When AlCoCuHf in #216 is calculated with r2SCAN, the distance to the convex hull is 57 meV atom⁻¹, the E_coh is 5.05 eV atom⁻¹, the electronic density of states at the Fermi level N(EF) is 0.25 per eV per atom, the band value of the electronic specific heat coefficient is 2.40 mJ/(mol K²), the density ρ is 9.52 g/cm³ and the energy of formation including the spin-orbit interaction is -0.408 eV atom⁻¹.
When Fe4Ge4Ti3 in #71 is calculated with r2SCAN, the distance to the convex hull is 101 meV atom⁻¹, the E_coh is 4.71 eV atom⁻¹, the electronic density of states at the Fermi level N(EF) is 0.53 per eV per atom, the band value of the electronic specific heat coefficient is 13.8 mJ/(mol K²) and the density ρ is 6.90 g/cm³.
When AgSr2Zn3 in #44 is calculated with r2SCAN, the distance to the convex hull is 12 meV atom⁻¹, the E_coh is 2.07 eV atom⁻¹, the electronic density of states at the Fermi level N(EF) is 0.71 per eV per atom, the band value of the electronic specific heat coefficient is 10.02 mJ/(mol K²) and the density ρ is 5.21 g/cm³.
When Sc2ZrRu3 in P4/mmm is calculated with r2SCAN, the distance to the convex hull is 6 meV atom⁻¹, the E_coh is 6.09 eV atom⁻¹, the electronic density of states at the Fermi level N(EF) is 0.48 per eV per atom, the band value of the electronic specific heat coefficient is 6.84 mJ/(mol K²) and the density ρ is 8.06 g/cm³.